Computed values

| crystal | symmetry | case | functional | result |
|---|---|---|---|---|
| Al4NiO8Zn | R3m | for T = 600 K | r²SCAN+U | phonon thermal conductivity in the a direction inside one 100 nm grain 3.4 W/m·K; b-axis κ_ph within one 100 nm crystallite 3.4 W/m·K; lattice thermal conductivity along the c axis within a single 100 nm grain 2.8 W/m·K |
| Ca4NiPdRh2Zn2 | Cm | - | SOGGA11 | mean atomic volume 21.9 Å³/atom |